Simulation summary

C5H12CdCl3N [Cc, #9]
functional: r²SCAN+rVV10
calculated band gap of the nonpolar reference structure: 0.22 eV